crystal; space group; theory; width of the energy range where the principal components of Re ε differ in sign [eV]; interband ε2 averaged over 800–2500 nm
GaCu3Pt2; Pmm2; r²SCAN; 0.00; 30